We ran DFT-r2SCAN on Lu₂Si₂S₇ in C2/m and found that its computed lowest direct bandgap is 2.447 eV.